DFT results

At the r²SCAN level, RhSrAtO<sub>6</sub> in P312, trigonal shows an electron band mass of 2.30 m0. At the r²SCAN level, MgCdZn2S4 in Pmm2 shows a magnetization M of 0.0 Bohr magnetons per atom. According to r²SCAN, a (110)-oriented CdCu<sub>2</sub>SiTe<sub>2</sub>S<sub>2</sub> surface in C2, monoclinic (half a layer of Te termination above Cu, from the bulk band edges) has a surface IP of 5.3 eV. According to r2SCAN+rVV10, W2Ga5 in P4/mbm has a D<sub>calc</sub> of 10.78 g/cc, a cohesive energy of 4.53 eV per atom and a DOS at the Fermi level of 0.389 per eV per atom. At the r²SCAN level, CaGeSiO<sub>5</sub> in C2/c, monoclinic (300 K) shows a lattice thermal conductivity of 7.1 W/(m K), a lattice contribution to thermal conductivity in the isotopically pure limit of 7.1 W/(m K), a phonon thermal conductivity κ<sub>ph</sub> in grains of size 100 nm of 4.9 W/(m K), a thermal diffusivity due to phonons of 2.7 mm²/s, a C<sub>V</sub>/V of 2.61 MJ/(m³ K) and a heat-capacity-weighted relative anharmonic linewidth (% of phonon frequency) of 1.7. According to r²SCAN, Ta2V3Mo6 in C2/m has a tantalum 5d density of states at the Fermi energy per eV per tantalum atom of 0.54, a vanadium 3d density of states at the Fermi energy per eV per vanadium atom of 0.80 and a molybdenum 4d density of states at the Fermi energy per eV per molybdenum atom of 0.36. At the r2SCAN + spin-orbit coupling level, CrB-type ZrSi (remark: The undoped crystal's own electrons and holes change the coefficient by 10 μV/K or more up to 10²¹ per cm³ at 300 K, up to 10²¹ at 600 K and up to 10²¹ at 900 K, and the second set's often at heavier doping and lower temperature too. Those values, of which some even have their sign reversed, hang on the overlap, and on giving electrons and holes the same relaxation time. HSE06 gives these bands no gap) shows an intrinsic electrical conductivity divided by the relaxation time at 300 K of 260 ×10¹⁸ per Ω m s, an intrinsic electrical conductivity divided by the relaxation time at 600 K of 260 ×10¹⁸ per Ω m s and an intrinsic electrical conductivity divided by the relaxation time at 900 K of 260 ×10¹⁸ per Ω m s. According to r²SCAN, Dy4Cd in I4/mmm (remark: 4f moments left out) has a magnetization M of 0.2 Bohr magnetons per atom. At the r2SCAN+U level, LiNbO3-type TiMnO<sub>3</sub> shows an EFG V<sub>zz</sub> (Mn) of 3.27 ×10²¹ V/m², a η<sub>Q</sub>(Mn) of 0.00, a Mn quadrupolar coupling magnitude of 26.1 MHz, a highest ν<sub>NQR</sub>(Mn) of 7.83 MHz, an EFG V<sub>zz</sub> (Ti) of 2.02 ×10²¹ V/m² and a η<sub>Q</sub>(Ti) of 0.00. According to r2SCAN and r2SCAN+rVV10, half-Heusler BiMgLi (remark: signs depend on the cell's orientation) has an electronic contribution to the electro-optic coefficient r41 of 3.27 pm/V. According to r2SCAN+rVV10, the lithium yttrium protactinium selenide Li<sub>2</sub>Y<sub>2</sub>PaSe<sub>6</sub> in C2/m, monoclinic has a protactinium site moment of 0.95 μB. At the r²SCAN level, the (010) surface plane of strontium zirconium oxide Sr<sub>2</sub>ZrO<sub>4</sub> in Pbca, orthorhombic shows a surface energy of 1.0 J m-2. According to r2SCAN+U+rVV10, the cobalt oxide CoO<sub>2</sub> in C2/m, monoclinic has a modulus of rigidity (G) of 43.7 GPa, a tensile modulus of 111 GPa, a Poisson's ratio ν of 0.27, a D<sub>calc</sub> of 5.07 g/cc, a bulk modulus under hydrostatic loading of 47.9 GPa and a universal anisotropy index A^U of 11. At the HSE06 level, MoB<sub>2</sub>O<sub>6</sub> in C2, monoclinic shows a computed band gap E<sub>g</sub> of 4.2 eV. According to r2SCAN+rVV10, a (210)-oriented intermetallic LaTiBi<sub>3</sub> surface in Pbcm, orthorhombic has a surface energy of 0.9 J m-2. According to r2SCAN+rVV10, a NbGa<sub>3</sub> (101)/ZnWO<sub>4</sub> (010) junction has a minimum distance across the interface d<sub>min</sub> of 2.00 angstrom and an interface dipole of 0.51 eV.